ClGdH2S2 in P21/m, no. 11 by r²SCAN+rVV10 → me* (DOS) 30 m0, CB effective density of states at room temperature 4.2e+21 cm^-3, energy difference from the first conduction band to the next with the same spin 0.00 eV, absolute energy difference between the majority- and minority-spin conduction band edges 0.09 eV, hole effective mass mh* 1.0 m0, hole density-of-states effective mass 0.97 m0
F7K2Ta in Pnma, no. 62 by r2SCAN → me* (DOS) 23 m0, CB effective density of states at room temperature 2.7e+21 cm^-3, E_CB2 − E_CB1 0.00 eV, hole effective mass mh* 35 m0, hole density-of-states effective mass 26 m0, effective density of states at the valence band edge at room temperature 3.3e+21 cm^-3